Simulation summary

* GaCoHf (P$\bar{6}$2m, hexagonal): r2SCAN+DMFT at 600 K with a fixed double counting, paramagnetic, with an assumed rate for phonons (remark: with mostly assumed scattering) resistivity at 600 K by DMFT 83 μΩ cm, Seebeck coefficient at 600 K by DMFT -12.2 μV/K
* Fe$_{16}$MnTi$_7$Si$_8$ (I4mm, tetragonal): r2SCAN+DMFT at 600 K with a fixed double counting, paramagnetic, with an assumed rate for phonons resistivity at 600 K by DMFT 1494 μΩ cm, paramagnet's Seebeck coefficient at 600 K by DMFT -56 μV/K
* tau-boride Co$_{21}$Hf$_2$B$_6$: r2SCAN+DMFT at 600 K with a fixed double counting, paramagnetic, with an assumed rate for phonons resistivity at 600 K by DMFT 86 μΩ cm, paramagnet's Seebeck coefficient at 600 K by DMFT 1 μV/K
* hexagonal Sn4Mn6TbGe2 (P6/mmm, #191): r2SCAN+DMFT at 600 K with a fixed double counting, paramagnetic, with an assumed rate for phonons resistivity at 600 K by DMFT 232 μΩ cm, paramagnet's Seebeck coefficient at 600 K by DMFT -5 μV/K